Simulation summary

At the r²SCAN+rVV10 level, Be2Sn2AsP3 [C2] shows a unit-cell volume of 324.0 Å³ and a number of formula units Z of 2.
At the DFT-HSE06 level, Al6CoIrNi4 [I4mm, no. 107] shows a unit-cell volume (Z = 2) of 287.2 Å³ and a volume per atom of 11.97 Å³.
According to rVV10, C2H6Se6 [P21/c] has a unit-cell volume (28 atoms) of 514.8 Å³.
At the DFT (LDA) level, Pt3S2Sn2 [R-3m, no. 166] shows a unit-cell volume (hexagonal axes, 21 atoms) of 403.9 Å³ and a volume per atom of 19.24 Å³.
According to DFT-r2SCAN, Ba2H5Ir [Cc, no. 9] has a unit-cell volume of 525.8 Å³ and a number of formula units Z of 4.
According to SevenNet-0 (machine-learned potential), Ge4NbTi2Zr3 [Amm2, no. 38] has a unit-cell volume of 366.9 Å³ and a number of atoms in the cell of 20.
According to DFT-r2SCAN, YbB2 [P6/mmm] has a unit-cell volume (3 atoms) of 34.68 Å³.
According to r²SCAN+rVV10, Ag3Cl8Pd [R-3m, no. 166] has a unit-cell volume (hexagonal axes) of 862.9 Å³ and a number of atoms in the cell of 36.
At the DFT-r2SCAN level, Fe4NiSb4 [I4/m, no. 87] shows a unit-cell volume (18 atoms) of 338.0 Å³.
According to DFT-PBEsol, Mg2Co2Si [P4/mbm] has a unit-cell volume of 139.2 Å³ and a number of atoms in the cell of 10.
At the DFT-PBEsol level, Zr4CBi4 [I4/mmm] shows a unit-cell volume (Z = 2) of 566.6 Å³.
According to DFT-r2SCAN, Ca3La [R-3m, no. 166] has a unit-cell volume (hexagonal axes) of 503.4 Å³ and a number of atoms in the cell of 12.
According to r²SCAN+rVV10, CClPu [C2/m, no. 12] has a unit-cell volume of 240.7 Å³ and a number of formula units Z of 4.
According to rev-vdW-DF2, HfPtS4 [P-3m1, no. 164] has a unit-cell volume (12 atoms) of 242.1 Å³ and a volume per atom of 20.18 Å³.
At the DFT-HSE06 level, CdMgSeTe [R3m, no. 160] shows a unit-cell volume (hexagonal axes) of 370.6 Å³ and a number of atoms in the cell of 12.
According to revPBE, BrCl3K2Pd [Amm2, no. 38] has a unit-cell volume (Z = 2) of 476.8 Å³.
At the MACE-MPA-0 (machine-learned potential) level, CdMg3O7Zn3 [R3m, no. 160] shows a unit-cell volume (hexagonal axes) of 542.4 Å³, a number of atoms in the cell of 42 and a volume per atom of 12.91 Å³.
At the DFT-HSE06 level, Al2FeHg2Mn3 [Fmmm, no. 69] (remark: doubtful) shows a unit-cell volume of 533.3 Å³ and a number of formula units Z of 4.
According to DFT-PBEsol, HfNbSnTi [P4mm, no. 99] has a unit-cell volume of 75.83 Å³ and a number of atoms in the cell of 4.
According to r²SCAN+rVV10, Pb2HgS2I2 [C2/m] has a unit-cell volume of 450.0 Å³ and a number of atoms in the cell of 14.
At the r²SCANh level, BaHgLi5Sb4Y [P3m1, no. 156] shows a unit-cell volume (Z = 1) of 291.0 Å³.
According to DFT-r2SCAN, AlGaSe8W2 [Cm, no. 8] has a unit-cell volume of 525.1 Å³, a number of formula units Z of 2 and a volume per atom of 21.88 Å³.
According to PET-OMat-S (machine-learned potential), Cd2HgMgSeTe3 [Cm, no. 8] has a unit-cell volume of 549.9 Å³ and a number of formula units Z of 2.
According to DFT-PBEsol, V11Fe [Immm] has a unit-cell volume (Z = 2) of 302.3 Å³.
At the DFT-r2SCAN level, CdO6S2 [R-3, no. 148] shows a unit-cell volume (hexagonal axes, 27 atoms) of 391.5 Å³.
At the DFT-PBEsol level, InLuNiPd3 [R3m, no. 160] shows a unit-cell volume (hexagonal axes) of 293.9 Å³ and a number of formula units Z of 3.
At the DFT-r2SCAN level, AmP7 [P21/c] shows a unit-cell volume of 647.4 Å³, a number of formula units Z of 4 and a volume per atom of 20.23 Å³.
At the BLYP level, Al5Er3O12 [Ia-3d, no. 230] shows a unit-cell volume (Z = 8) of 1789 Å³ and a volume per atom of 11.18 Å³.
According to DFT-r2SCAN, Ga4SrZn6 [P-6m2, no. 187] has a unit-cell volume (11 atoms) of 193.8 Å³.
According to DFT-r2SCAN, Hf2N4Zr [Cmcm, no. 63] has a unit-cell volume (Z = 4) of 335.4 Å³ and a volume per atom of 11.98 Å³.
According to DFT-PBEsol, HfSnO4 [Pnc2] has a unit-cell volume (Z = 2) of 144.5 Å³ and a volume per atom of 12.04 Å³.
At the DFT-PBE level, GeSeSnTe [R3m, no. 160] shows a unit-cell volume (hexagonal axes) of 340.6 Å³ and a number of formula units Z of 3.